Computed values

1. monoclinic CsSbTe₂ (space group #14): r²SCAN+rVV10 avg. Bader vol. (Cs) 39.8 Å³, avg. Bader vol. (Sb) 30.9 Å³, avg. Bader vol. (Te) 47.3 Å³
2. hexagonal ordered Ti₂Ge₀.₅Si₀.₅N (space group #187): r2SCAN C11 286 GPa, C12 113 GPa, C13 135 GPa, C33 346 GPa, C44 147 GPa
3. orthorhombic CoFe₇B₄ (space group #38), pressure: 3 GPa: PBEsol longest Fe–X distance (X = first-shell neighbor) 2.642 Å, volumetric strain -1.135 %
4. monoclinic PrSbO₄ (space group #14), 300 K: r2SCAN 50% thermal conductivity accumulation frequency 57 cm⁻¹, 90% thermal conductivity accumulation frequency 220 cm⁻¹
5. triclinic V₁₂O₂₉ (space group #2): r²SCAN+U absolute difference between majority- and minority-spin VBM energies 1.68 eV, fully spin-polarised energy range at the bottom of the conduction band 0.03 eV
6. monoclinic CaNi₂O₄ (space group #13), 300 K: r²SCAN+U median free path ℓ of the phonons that carry heat 38 nm, median group velocity of heat-carrying phonons 4.1 km/s, median lifetime of heat-carrying phonons 8.6 ps
7. monoclinic Pb₂SnI₆ (space group #12): r²SCAN+rVV10 (remark: without LO-TO splitting) ω_max(Γ) 126 cm⁻¹
8. orthorhombic Mg₂OS (space group #59), n-type conduction: HSE06 with spin–orbit coupling absolute Seebeck coefficient S(T = 900 K) at doping level N = 1e+18 cm⁻³ -595 uV/K, absolute Seebeck coefficient S(T = 900 K) at doping level N = 1e+19 cm⁻³ -398 uV/K, absolute Seebeck coefficient S(T = 900 K) at doping level N = 1e+20 cm⁻³ -210 uV/K, absolute Seebeck coefficient S(T = 900 K) at doping level N = 1e+21 cm⁻³ -79 uV/K